DFT results

When trigonal HgCd₅S₃Se₃ [P3m1, #156] is calculated with SCAN+rVV10, the unit cell volume (12 atoms) is 320.7 Å³.
When triclinic chromium nickel arsenide Cr₂Ni₉As [P1̄, #2] is calculated with r2SCAN meta-GGA, the cell volume V (12 atoms) is 133.2 Å³.
We ran DFT (PBEsol) on A15 Cr₃Pt and found that its conventional cell volume is 98.39 Å³ and its number of formula units Z is 2.
When orthorhombic titanium copper boride Ti₃CuB₄ [Pmmm, #47] is calculated with DFT (PBEsol), the unit cell volume is 77.91 Å³ and the number of formula units Z is 1.
When cubic ZrAuCuIn intermetallic [F4̄3m, #216] is calculated with PET-OMat-S (machine-learned potential), the cell volume is 293.8 Å³ and the number of atoms in the cell is 16.
We ran r2SCAN meta-GGA on Ti6SnO [P63/m] and found that its volume of the unit cell (Z = 2) is 254.9 Å³.
When Cd2HgSSe2 [P3m1] is calculated with HISS+SOC, the unit cell volume is 163.9 Å³, the number of atoms in the cell is 6 and the volume per atom is 27.32 Å³.
We ran r2SCAN meta-GGA on tetragonal Sc₄TiCd₅ intermetallic [P4/mmm, #123] and found that its unit-cell volume (10 atoms) is 212.3 Å³.